DFT results

1. BiInSe₃ (bismuth indium selenide) (R3m), holes in the valence band: HSE06 + spin-orbit coupling maximum PF/τ at 300 K with a Seebeck coefficient of at least 100 μV/K in magnitude 3.0 ×10¹⁰ W/(m K² s), maximum PF/τ at 600 K with a Seebeck coefficient of at least 100 μV/K in magnitude 19 ×10¹⁰ W/(m K² s)
2. AlGe (aluminum germanide) (P1̄): r2SCAN interband part of Im ε(ω) at a photon energy of 0.5 eV 6.2, interband part of Im ε(ω) at a photon energy of 0.75 eV 12, interband part of Im ε(ω) at a photon energy of 1 eV 15, interband part of Im ε(ω) at a photon energy of 1.25 eV 15, interband part of Im ε(ω) at a photon energy of 1.5 eV 21, interband part of Im ε(ω) at a photon energy of 2 eV 30
3. FeBiIO₆ (P3̄1c): r2SCAN O quadrupolar coupling constant CQ (absolute value) 7.30 MHz, highest NQR transition frequency for O 2.05 MHz
4. BaMg₃C₄O₁₂ (R32): r2SCAN hole eff. mass (ab plane) 8.7 m₀